DFT results

When Cs2BiPaO6 (Fm-3m) is calculated with r²SCAN, the CBM effective mass is 0.47 m_e.

We ran r²SCAN on BaCeN2 (P63/mmc) and found that its CBM effective mass is 0.70 m_e.

When RbNaIrBr6 (P312) is calculated with r2SCAN+rVV10, the CBM effective mass is 7.40 m_e.

When LaSCl (P4/nmm) is calculated with r2SCAN+rVV10, the CBM effective mass is 1.60 m_e.